Simulation summary

MnNiZnF$_6$ [P$\bar{3}$1c, No. 163], temperature: 300 K
functional: r2SCAN+U
lattice component of thermal conductivity (κ$_l$): 5.5 W/mK
κ$_{lat}$ without phonon-isotope scattering: 5.5 W/mK
lattice thermal conductivity κ$_L$ for 100 nm grains: 4.1 W/mK
lattice contribution to the thermal diffusivity: 1.8 mm²/s
volumetric heat capacity at constant volume: 3.02 MJ/(m³ K)
specific-heat-weighted anharmonic phonon linewidth in percent of frequency: 2.5

Mn$_2$LiNaBr$_6$ [R3, No. 146]
functional: r2SCAN+U+rVV10
principal EFG component V$_{zz}$ at the Na site: 0.21 ×10²¹ V/m²
Na quadrupolar asymmetry parameter η$_Q$: 0.00
magnitude of e²qQ/h at the Na site: 0.528 MHz
highest-frequency Na NQR line: 0.264 MHz
principal EFG component V$_{zz}$ at the Li site: 0.01 ×10²¹ V/m²
Li quadrupolar asymmetry parameter η$_Q$: 0.00

Co$_3$Mg$_2$Ge [P6$_3$/mmc, No. 194]
functional: r2SCAN + SOC
magnetocrystalline anisotropy coefficient: 1.67 MJ/m³
MAE: 0.29 meV per magnetic atom

HgLiO [C2/m, No. 12]
functional: r2SCAN+rVV10 shifted to the HSE06 gap
calculated absorption edge offset above E$_g$: 0.33 eV
direct optical absorption onset E$_{onset}$ at 10 μm⁻¹: 2.73 eV
direct absorption coefficient at 589 nm: 0.00 per μm
ideal solar cell efficiency for a 0.5 μm thick absorber with direct absorption only: 8.7 %